With DFT-r2SCAN, we obtain for PdAu5Zn8 [I-4] a ρ × λ (worst axis) of 13.3 ×10⁻¹⁶ Ω m².
With DFT-r2SCAN, we obtain for Zr9Mo4Ru [P6_3/mmc] a ρ × λ (worst axis) of 26.0 ×10⁻¹⁶ Ω m².
With DFT-r2SCAN, we obtain for YFeCo3B [P6/mmm] a ρ × λ (worst axis) of 20.8 ×10⁻¹⁶ Ω m².
With DFT-r2SCAN, we obtain for B19 WIr a ρ × λ (worst axis) of 9.12 ×10⁻¹⁶ Ω m².
Calculations on Pd2Pt3Cu4 [C2/m] with DFT-r2SCAN yield a ρ × λ (worst axis) of 16.1 ×10⁻¹⁶ Ω m².
With DFT-r2SCAN, we obtain for Ag4Au3Zn [Immm] a ρ × λ (worst axis) of 10.6 ×10⁻¹⁶ Ω m².
Calculations on HfNbSb [Pmmn] with DFT-r2SCAN yield a ρ × λ (worst axis) of 43.7 ×10⁻¹⁶ Ω m².
With DFT-r2SCAN, we obtain for Ca2Sc3Pt4 [P21/c] a ρ × λ (worst axis) of 39.9 ×10⁻¹⁶ Ω m².
Calculations on Ba3Au8Ga3 [C2/m] with DFT-r2SCAN yield a ρ × λ (worst axis) of 33.4 ×10⁻¹⁶ Ω m².
With DFT-r2SCAN, we obtain for Sc2NiGe2 [P4/mbm] a ρ × λ (worst axis) of 31.3 ×10⁻¹⁶ Ω m².
Calculations on Ba2Ag6Ga3 [P-62m] with DFT-r2SCAN yield a ρ × λ (worst axis) of 19.7 ×10⁻¹⁶ Ω m².
Calculations on WNi2Rh [Pmmn] with DFT-r2SCAN yield a ρ × λ (worst axis) of 18.8 ×10⁻¹⁶ Ω m².
With DFT-r2SCAN, we obtain for HfAu2Zn [P4/mmm] a ρ × λ (worst axis) of 15.0 ×10⁻¹⁶ Ω m² and a transport spin polarization of 3 %.
Calculations on Ba9Sb3N2 [P-3m1] with r2SCAN+rVV10 yield a ρ × λ (worst axis) of 38.9 ×10⁻¹⁶ Ω m² and a transport spin polarization of 0.0 %.
With r2SCAN+U, we obtain for EuMn2O5 [Pbam] a ρ × λ (worst axis) of 400 ×10⁻¹⁶ Ω m² and a transport spin polarization of 100 %.
Calculations on Zr5CuPb3 [P6_3/mcm] with DFT-r2SCAN yield a ρ × λ (worst axis) of 45.5 ×10⁻¹⁶ Ω m².
Calculations on ZrPt5Si [P4/mmm] with DFT-r2SCAN yield a ρ × λ (worst axis) of 40.9 ×10⁻¹⁶ Ω m².
With DFT-r2SCAN, we obtain for MgPd6Ag3 [P2_1/m] a ρ × λ (worst axis) of 16.1 ×10⁻¹⁶ Ω m².
Calculations on Tm5Ru2 [C2/c] with DFT-r2SCAN yield a ρ × λ (worst axis) of 43.6 ×10⁻¹⁶ Ω m².
Calculations on YSc2Al [P4/mmm] with DFT-r2SCAN yield a ρ × λ (worst axis) of 23.0 ×10⁻¹⁶ Ω m² and a transport spin polarization of -1 %.
Calculations on Ta3Ag [Cmmm] with DFT-r2SCAN yield a ρ × λ (worst axis) of 17.6 ×10⁻¹⁶ Ω m².
With DFT-r2SCAN, we obtain for Y4Ga2O [I4/mmm] a ρ × λ (worst axis) of 75.4 ×10⁻¹⁶ Ω m².
With DFT-r2SCAN, we obtain for Ti6Pd5Au [Immm] a ρ × λ (worst axis) of 11.6 ×10⁻¹⁶ Ω m².
Calculations on ScZr4Zn [P4/mmm] with DFT-r2SCAN yield a ρ × λ (worst axis) of 24.2 ×10⁻¹⁶ Ω m².